Calculations on HfZr2RhAu2Al3 [Amm2] with r2SCAN yield a reflectivity at 450 nm of 51 %, a reflectivity at 550 nm of 47 %, a reflectivity at 633 nm of 52 % and a reflectivity at 650 nm of 52 %.
With r2SCAN with HSE06 band edges, we obtain for interstitial H in CaCu2S2 [P-3m1] a zero-phonon line (ZPL) for electron capture at q = 0 of 1.23 eV, a dFC (electron capture, initial charge state 0) of 0.34 eV, a mean phonon energy Eph for capture of an electron by the 0 charge state of 49 meV, a lower limit of the Huang-Rhys parameter for electron capture at q = 0 of 7.0, a classical electron capture barrier for charge state 0 of 0.58 eV and an Eem (radiative e⁻ capture, initial charge 0) of 0.89 eV.
With r2SCAN, we obtain for Ag3SnP7 [P2_1/m] a low-frequency dielectric constant of 15.4.
With r2SCAN+rVV10, we obtain for the (10-1) facet of VSe4 [C2/c] (outermost layer Se, subsurface 2 Se and Se) a tensile surface stress τ averaged over in-plane directions of 0.1 N/m.
With HSE06, we obtain for CrPaS4 [C2/c] a theoretical smallest direct gap of 2.21 eV and a theoretical band gap with SOC of 2.00 eV.
With r2SCAN, we obtain for La2Rh2Al [C2/c] an elastic stiffness C44 of 20.5 GPa, an elastic stiffness C55 of 14.1 GPa, an elastic stiffness C66 of 33.5 GPa, an elastic stiffness C15 of -6.4 GPa, an elastic stiffness C25 of 11.0 GPa and an elastic stiffness C35 of 2.3 GPa.
Calculations on Cu3VTe3S [R3m] with r2SCAN yield a root-mean-square displacement of Cu along one axis at 298 K of 0.116 Å, a root-mean-square displacement of V along one axis at 298 K of 0.087 Å, a root-mean-square displacement of Te along one axis at 298 K of 0.102 Å and a root-mean-square displacement of S along one axis at 298 K of 0.102 Å.
Calculations on the (001) facet of Ba2LaBiO6 [C2/m] (outermost layer half a layer of La, subsurface O, from the bulk band edges) with r2SCAN yield a surface ionisation energy of 3.58 eV.
Calculations on La3Rh2 [P-3m1] with r2SCAN yield a D(EF) of 0.78 per eV per atom.
Calculations on Li3(NH)(NH2) [Pm] with r2SCAN yield a mean Li Bader volume of 3.3 Å^3, a mean N Bader volume of 21.1 Å^3 and a mean H Bader volume of 4.3 Å^3.
Experimentally, TaN (hexagonal, P-62m) has a cohesive energy of 7.8 eV per atom (atomization enthalpy at 298 K, thermochemical cycle). With r2SCAN, we obtain for TaN [I41md] a cohesive energy per atom with spin-orbit coupling (SOC) of 7.44 eV atom⁻¹.
With r2SCAN with HSE06 band edges, we obtain for Cu replacing Zr in zirconium dioxide [P4_2/nmc] a (-2/-1) charge transition level above the VBM of 2.04 eV, a (-2/-1) charge transition level below the CBM of 3.66 eV, a (-3/-2) charge transition level above the VBM of 3.76 eV and a (-3/-2) charge transition level below the CBM of 1.95 eV.
Calculations on MgV2F12 [P2_1] with r2SCAN+U+rVV10 yield an interlayer sliding barrier of 1.02 meV Å⁻².
With r2SCAN+U, we obtain for BiCrWO6 [P42nm] an elastic stiffness C11 of 233 GPa, an elastic stiffness C12 of 167 GPa, an elastic stiffness C13 of 118 GPa, an elastic stiffness C33 of 377 GPa, an elastic stiffness C44 of 57.0 GPa and an elastic stiffness C66 of 173 GPa.
Calculations on O vacancy in Ba3Sn2O7 [I4/mmm] (site 2b at 0 0 0.5) with r2SCAN with HSE06 band edges (remark: further charges may be stable) yield a (+1/+2) charge transition level above the VBM of 2.60 eV, a (+1/+2) charge transition level below the CBM of 0.94 eV, a (0/+1) charge transition level above the VBM of 2.70 eV and a (0/+1) charge transition level below the CBM of 0.84 eV.
With r2SCAN, we obtain for Cu2In2O5 [Pna2_1] a D_calc of 6.76 g/cm³, an energy above the lowest-energy combination of other phases of 25 meV per atom and a crystal binding energy relative to isolated atoms of 4.32 eV atom⁻¹.